Calculated properties

[r²SCAN] polar orthorhombic hafnium(IV) oxide (space group Pca2₁), Si_Hf-N_O complex (remark: some electrons of N_O–Si_Hf(-2) may be the host's own): pair binding energy for N_O (q = -1) + Si_Hf (q = -1) → (N_O-Si_Hf) (q = -2) (positive if bound) = 0.02 eV
[r²SCAN] monoclinic zirconium(IV) oxide (space group P2₁/c), Ti_Zr-C_O complex (remark: the host may rearrange around C_O(+4)): pair binding energy for C_O (q = +4) + Ti_Zr (q = 0) → (C_O-Ti_Zr) (q = +4) (positive if bound) = 0.80 eV